Calculations on the gallium bismuth antimonide Ga₄BiSb₃ (space group No. 215) with GGA-PBEsol yield a linear CTE α_avg (300 K) of 6.164 10⁻⁶/K, a Grüneisen γ(300 K) of 0.671, a molar heat capacity at constant pressure and 300 K of 192.08 J/(mol K) and an entropy (298.15 K) of 325.52 J/(mol K).